Calculated properties

Within HSE06+D3, ClLiO2 in Cmcm, #63 (remark: doubtful: two programs disagree under rVV10) is found to have a b of 7.160 Å.